Simulation summary

We ran HISS on GdCuOSe (P4/nmm) and found that its computed band gap is 3.08 eV.
We ran HSE06 on LiYAsH (P4/nmm) and found that its computed band gap is 1.17 eV.
We ran PBEsol on a (100) slab of KLiS (t ≈ 13 Å, outermost K atoms replaced with Cs) and found that its computed band gap is 2.35 eV.
We ran DD-r²SCANH on BN (F-43m) (under biaxial strain of +1.6% in the (110) plane) and found that its computed band gap is 6.42 eV. Measurements on unstrained BN (cubic, F-43m) find a band gap of 6.4 eV.
When Bi5O2S5 (C2/m) is calculated with r2SCAN, the computed band gap is 0.00 eV.
We ran HSE06 on BaCr2(SeO3)4 (P-1) and found that its computed band gap is 4.51 eV.
We ran HSE06 on the (100) surface of CaZn2AlSi (I-4m2) (8.0 Å film) and found that its computed band gap is 0.00 eV.
We ran HSE06 on Te3SeO8 (C2) (at 2 GPa) and found that its computed band gap is 4.24 eV.
We ran HSE06 on FeBr2Cl (Imm2) and found that its computed band gap is 2.49 eV.
We ran HSE06 on SrO2 (C2/c) (+1.5% shear, axes [010] and [001]) and found that its computed band gap is 5.06 eV.
We ran HSE06 on Re2Se3S (P-1) and found that its computed band gap is 1.94 eV.
We ran HSE06 on Na3Pr2TmSe6 (C2/m) (remark: 4f levels left out) and found that its computed band gap is 2.56 eV.
When Fe2Co5 (P-1) is calculated with r2SCAN, the computed band gap is 0.00 eV.
We ran r2SCAN on Sc3BO6 (Cmc21) and found that its computed band gap is 4.32 eV.
When Mg6AgGa2 (P-62m) is calculated with HSE06, the computed band gap is 0.00 eV.
We ran HSE06 on VTaNb (P3m1) and found that its computed band gap is 0.00 eV.